Simulation summary

Task: estimate the r2SCAN meta-GGA result for Sr3Co4Si4 in I-43m.
Answer: magnetization M 0.00 μB per atom

Q: What does r2SCAN meta-GGA give for BaCa₄Mg₂ in #65?
A: The magnetization M is 0.12 μB per atom.

Task: estimate the r2SCAN meta-GGA result for Hf₂Fe₅B₄ in #69.
Answer: magnetization M 0.26 μB per atom

Q: What does r2SCAN meta-GGA give for ZrCoPdIn in F-43m?
A: The magnetization M is 0.00 μB per atom.

Task: estimate the r2SCAN meta-GGA result for NaPd₃TlPb₄ in #191.
Answer: magnetization M 0.00 μB per atom

Q: What does r2SCAN+rVV10 give for Ca₂BiI in #141?
A: The magnetization M is 0.00 μB per atom.

Q: What does r2SCAN meta-GGA give for Cs₂Rb₂RuO₄ in #12?
A: The magnetization M is 0.00 μB per atom.

Q: What does r2SCAN+U give for Li₂UCl₆ in #162?
A: The magnetization M is 0.22 μB per atom.

Q: What does r2SCAN+rVV10 give for La2YMgO5Cl in Pcca?
A: The magnetization M is 0.00 μB per atom.

Q: What does r2SCAN meta-GGA give for La₅Zn₄ in #12?
A: The magnetization M is 0.00 μB per atom.

Task: estimate the r2SCAN meta-GGA result for Hf₅CuZn₄ in #123.
Answer: magnetization M 0.00 μB per atom

Q: What does TM give for Co₃Pd₅ in #123 (+3% biaxial strain in the (001) plane, other dimensions held)?
A: The magnetization M is 0.95 μB per atom.

Task: estimate the r2SCAN meta-GGA result for TaCo₂ in #63.
Answer: magnetization M 1.06 μB per atom

Q: What does r2SCAN meta-GGA give for EuPdCd in #62?
A: The magnetization M is 2.36 μB per atom.

Q: What does HSE06+D3 give for Sr₁₉In₂Sn₁₉O₄₀ in #1?
A: The magnetization M is 0.00 μB per atom.

Task: estimate the r2SCAN+U result for BaSrFeWO₆ in #5.
Answer: magnetization M 0.00 μB per atom

Q: What does r2SCAN+U give for Ag₂CuF₆ in #14?
A: The magnetization M is 0.00 μB per atom.

Task: estimate the HSE06 hybrid DFT result for Pt2Fe5Pd in Imm2.
Answer: magnetization M 2.06 μB per atom

Q: What does r2SCAN meta-GGA give for an ultrathin sheet of RuI₃ (ruthenium(III) iodide) in #162 (1 layer)?
A: The magnetization M is 0.25 μB per atom.

Task: estimate the r2SCAN+rVV10 result for C₁₂H₂₄Cl₂CuMn₂N₄O₈ in #2.
Answer: magnetization M 0.02 μB per atom

Task: estimate the BLYP result for MnO (manganese(II) oxide) in #8 (at 6 GPa).
Answer: magnetization M 0.00 μB per atom

Task: estimate the optB88-vdW result for Ba₂RuAlO₆ in #225 (remark: not the ground state).
Answer: magnetization M 0.26 μB per atom

Task: estimate the WC result for MnCo₂Ga₃ in #123 (at 12 GPa).
Answer: magnetization M 0.36 μB per atom

Q: What does r2SCAN+U give for Sr4AmTi5O15 in C2/m?
A: The magnetization M is 0.28 μB per atom.